Simulation summary

We ran optB86b-vdW on LiHgAsO4 (I-4, #82) and found that its total magnetic moment is 0.00 μB/formula unit.